| compound | space group | functional | remark | result |
|---|---|---|---|---|
| RuSn3BeF4 | No. 215 | r²SCAN+rVV10 | - | net moment per formula unit 0.00 μB |
| CuLaBaO4 | No. 12 | r2SCAN meta-GGA | - | net moment m per formula unit 0.00 μB |
| Fe2GdB2 | No. 139 | r2SCAN meta-GGA | - | net magnetic moment 4.21 μB per formula unit |
| VCrSbO8 | No. 20 | r²SCAN+rVV10 | - | net moment per formula unit 0.00 μB |
| CaY2BiTe2 | Immm | r²SCAN+rVV10 | - | magnetic moment 0.00 μB per formula unit |
| MnBaS3 | No. 194 | r2SCAN meta-GGA | other calculations of this phase find no net moment | total magnetic moment 3.01 μB/formula unit |
| VTi2GaO8 | No. 13 | r²SCAN+rVV10 | - | net moment per formula unit 0.00 μB |
| GaCo2Sr2C | No. 71 | r2SCAN meta-GGA | - | magnetic moment 0.00 μB/formula unit |
| Ni7Mg2LaB2 | No. 166 | r2SCAN meta-GGA | - | magnetic moment per formula unit 0.00 μB |
| Co3OF5 | Cm | r2SCAN meta-GGA | - | total spin moment 2.00 μB per formula unit |
| Ti2NbAl2 | R-3m | r2SCAN meta-GGA | - | total spin moment 0.00 μB per formula unit |
| Au4PtU | No. 216 | DFT (PBEsol) | other calculations of this phase find no net moment | total spin moment per formula unit 2.13 μB |
| Rh7W | No. 12 | r2SCAN meta-GGA | - | total magnetic moment per formula unit 0.00 μB |
| Y4B3 | P21/c | r2SCAN meta-GGA | - | net moment per formula unit 0.00 μB |
| Mo4UAl3O20 | No. 2 | r²SCAN+U | the magnetic order is undecided | net moment m per formula unit 1.00 μB |
| Ti5SiSb3 | No. 193 | r2SCAN meta-GGA | - | net moment 0.00 μB/formula unit |